DFT results

r2SCAN+rVV10 run on tetragonal TiNbSi2Te2 in P4mm, No. 99 finished: G = 40 GPa, Young modulus = 97 GPa
DFT-r2SCAN run on hexagonal GaZr4N3 in P63/mmc, No. 194 finished: G = 120 GPa, Young modulus = 298 GPa
r2SCAN+rVV10 run on monoclinic BaSb2O4 in C2/m, No. 12 finished: G = 9.2 GPa, Young modulus = 24.5 GPa, Poisson ratio = 0.33, mass density = 5.11 g/cm^3, modulus of hydrostatic compression = 20.3 GPa, universal elastic anisotropy (AU) = 8.6
DFT-r2SCAN run on orthorhombic LaIrCu in Imma, No. 74 finished: G = 37.7 GPa, Young modulus = 103 GPa, Poisson ratio = 0.37, mass density = 11.9 g/cm^3, modulus of hydrostatic compression = 129 GPa, universal elastic anisotropy (AU) = 0.87
DFT-r2SCAN run on SrMnAsF in P4/nmm finished: G = 36.3 GPa, Young modulus = 90.0 GPa, Poisson ratio = 0.24, mass density = 5.06 g/cm^3, modulus of hydrostatic compression = 57.6 GPa, universal elastic anisotropy (AU) = 0.28
DFT-r2SCAN run on tetragonal ScNi4Si2 in P42/mnm, No. 136 finished: G = 71.3 GPa, Young modulus = 189 GPa, Poisson ratio = 0.32, mass density = 6.38 g/cm^3, modulus of hydrostatic compression = 178 GPa, universal elastic anisotropy (AU) = 1.0
DFT-r2SCAN run on trigonal Ca3Cu2Zn2As4 in P-3m1, No. 164 finished: G = 45.0 GPa, Young modulus = 111 GPa, Poisson ratio = 0.23, mass density = 5.05 g/cm^3, modulus of hydrostatic compression = 66.6 GPa, universal elastic anisotropy (AU) = 0.41
DFT-r2SCAN run on Lu2HfN3 in P-3m1 finished: G = 172 GPa, Young modulus = 408 GPa
DFT-r2SCAN run on Zr4NiGa3 in Pmm2 finished: G = 61.5 GPa, Young modulus = 159 GPa, Poisson ratio = 0.29, mass density = 7.04 g/cm^3, modulus of hydrostatic compression = 127 GPa, universal elastic anisotropy (AU) = 1.6
r2SCAN+U run on monoclinic Sr2La2MgMnO8 in C2/m, No. 12 finished: G = 84.4 GPa, Young modulus = 211 GPa, Poisson ratio = 0.25, mass density = 5.91 g/cm^3, modulus of hydrostatic compression = 141 GPa, universal elastic anisotropy (AU) = 0.03
DFT-r2SCAN run on cubic Ti3V in Fm-3m, No. 225 finished: G = 38 GPa, Young modulus = 102 GPa
DFT-r2SCAN run on trigonal HfMnSb2 in P-3m1, No. 164 finished: G = 42.3 GPa, Young modulus = 105 GPa, Poisson ratio = 0.24, mass density = 8.45 g/cm^3, modulus of hydrostatic compression = 67.3 GPa, universal elastic anisotropy (AU) = 0.79
DFT-r2SCAN run on orthorhombic LaPdCd2 in Cmcm, No. 63 finished: G = 27.9 GPa, Young modulus = 74.5 GPa, Poisson ratio = 0.34, mass density = 8.40 g/cm^3, modulus of hydrostatic compression = 75.1 GPa, universal elastic anisotropy (AU) = 1.9
r2SCAN+rVV10 run on orthorhombic SrAu2GeSe4 in I222, No. 23 finished: G = 10 GPa, Young modulus = 27 GPa
DFT-r2SCAN run on tetragonal V3Cr2Fe in P4/mmm, No. 123 finished: G = 86.4 GPa, Young modulus = 213 GPa, Poisson ratio = 0.23, mass density = 6.83 g/cm^3, modulus of hydrostatic compression = 133 GPa, universal elastic anisotropy (AU) = 0.46
DFT-r2SCAN run on monoclinic WMoSi4 in C2/m, No. 12 finished: G = 202 GPa, Young modulus = 467 GPa, Poisson ratio = 0.16, mass density = 8.11 g/cm^3, modulus of hydrostatic compression = 226 GPa, universal elastic anisotropy (AU) = 0.09